{"compound": "tetragonal MnFe8", "space_group": "I4/mmm, #139", "method": "r2SCAN", "shear modulus G [GPa]": 59}
{"compound": "monoclinic Mg2Rh2Ge3", "space_group": "C2/m, #12", "method": "r2SCAN", "shear modulus G [GPa]": 51.4, "Young modulus [GPa]": 134, "Poisson's ratio": 0.31, "crystal density [g/cm3]": 6.74, "bulk modulus B [GPa]": 112, "universal elastic anisotropy (AU)": 0.61}
{"compound": "rhombohedral CaLa2Ni9", "space_group": "R3m, #160", "method": "r2SCAN", "shear modulus G [GPa]": 47.2, "Young modulus [GPa]": 125, "Poisson's ratio": 0.33, "crystal density [g/cm3]": 7.93, "bulk modulus B [GPa]": 121, "universal elastic anisotropy (AU)": 0.25}
{"compound": "Cd2P2Se6", "space_group": "C2/m", "method": "r²SCAN+rVV10", "shear modulus G [GPa]": 15, "Young modulus [GPa]": 38}
{"compound": "monoclinic Ba2GaSbAs", "space_group": "P2_1/m, #11", "method": "r²SCAN+rVV10", "shear modulus G [GPa]": 13.7, "Young modulus [GPa]": 35.3, "Poisson's ratio": 0.29, "crystal density [g/cm3]": 5.21, "bulk modulus B [GPa]": 27.3}
{"compound": "monoclinic ZrSnF6", "space_group": "P2/c, #13", "method": "r²SCAN+rVV10", "shear modulus G [GPa]": 26.9, "Young modulus [GPa]": 68.5, "Poisson's ratio": 0.27, "crystal density [g/cm3]": 5.01, "bulk modulus B [GPa]": 39.8, "universal elastic anisotropy (AU)": 1.7, "expt.": "ZrSnF6 (phase not stated): density 4.21 g/cm³ (298 K)"}
{"compound": "orthorhombic K2TiF5", "space_group": "Pnma, #62", "method": "r²SCAN+U", "shear modulus G [GPa]": 19.7, "Young modulus [GPa]": 50.7, "Poisson's ratio": 0.29, "crystal density [g/cm3]": 3.02, "bulk modulus B [GPa]": 39.3, "universal elastic anisotropy (AU)": 0.53}
{"compound": "triclinic FeTa3O6F6", "space_group": "P-1, #2", "method": "r²SCAN+U+rVV10", "shear modulus G [GPa]": 51, "Young modulus [GPa]": 100}